First-principles data

According to r²SCAN, TlAgF2 in No. 38 has an electron effective mass along c of 0.26 m_0, an electron effective mass along a of 0.68 m_0 and an electron effective mass along b of 0.73 m_0.
At the r²SCAN+rVV10 level, SrCa8Bi6 in No. 148 shows a m_n* parallel to the (001) plane of 0.67 m_0 and an electron effective mass along c of 0.81 m_0.
At the r²SCAN level, NaSnBrF2 in P21/m shows an electron effective mass along b of 0.51 m_0, a m_e* at 5° from [10−1] of 0.67 m_0 and a m_e* at 6° from [101] of 3.2 m_0.
At the r²SCAN level, PbCu2O2 in No. 15 shows an electron effective mass at 3° from the c axis of 0.33 m_0, an electron effective mass along b of 0.45 m_0 and an electron eff. mass (3° off the (100) normal) of 0.59 m_0.
According to r²SCAN, Sr3Ce2HfN6 in C2/m has a m_e* at 12° from [101] of 0.66 m_0, an electron effective mass along b of 0.75 m_0 and a m_e* at 14° from [10−1] of 0.83 m_0.
At the r²SCAN level, K2AsHF6 in No. 1 shows an electron effective mass along a direction 2° from [100] of 0.84 m_0, an electron effective mass m* parallel to the reciprocal axis b* of 12 m_0 and an electron effective mass along a direction 20° from the reciprocal axis c* of 49 m_0.
According to r²SCAN+rVV10, Ta4OTe9I4 in No. 15 has an electron effective mass along a direction 2° from [100] of 1.8 m_0, an electron effective mass along b of 2.0 m_0 and an electron effective mass along a direction 2° from the reciprocal axis c* of 22 m_0.
According to r²SCAN+rVV10, FrGd2CuS4 in No. 63 has an electron effective mass along a of 0.37 m_0, an electron effective mass along b of 1.2 m_0 and an electron effective mass along c of 2.0 m_0.
At the r²SCAN+rVV10 level, CsTlCu2I4 in No. 23 shows an electron effective mass along c of 1.6 m_0, an electron effective mass along a of 1.9 m_0 and an electron effective mass along b of 4.4 m_0.
At the r²SCAN+U level, Ba2Tb2Mn4O11 in No. 72 shows an electron effective mass along c of 0.59 m_0, an electron effective mass along b of 4.4 m_0 and an electron effective mass along a of 16 m_0.
At the r²SCAN+U level, CuMnTe4O10 in No. 133 shows an electron effective mass along c of 20 m_0.
At the r²SCAN level, CaAc2RhO6 in No. 14 shows a m_e* at 21° from [101] of 2.3 m_0, an electron effective mass along b of 5.0 m_0 and a m_e* at 14° from [10−1] of 11 m_0.
At the r²SCAN+U level, TiNbO4 in No. 14 shows an electron effective mass along c of 0.45 m_0 and an electron effective mass along b of 0.94 m_0.
At the r²SCAN+U level, TlCoInF6 in No. 12 shows an electron effective mass along c of 0.67 m_0, an electron effective mass along b of 2.2 m_0 and a conduction-band effective mass along the bc-plane normal of 5.9 m_0.
According to r²SCAN, KAm(SO4)2 in P-1 has a m_e* at 3° from [10−1] of 49 m_0.
At the r²SCAN+rVV10 level, Tl5SbS4Cl2 in No. 38 shows an electron effective mass along a of 0.19 m_0, an electron effective mass along b of 0.45 m_0 and an electron effective mass along c of 0.91 m_0.